DFT results

WAlSe3S [#38] was studied in r²SCAN (remark: doubtful: the cell and its end members may not have kept one structure), where its energy of mixing from WAlS4 and WAlSe4 in the Cmmm structure equals -26.48 meV/atom.